crystal; space group; method; conduction-band effective mass parallel to the ab plane [m_0]; electron effective mass m_e* along the c direction [m_0]
Ba₂TeCl₂; P-3m1, #164; r2SCAN+rVV10; 0.66; 0.67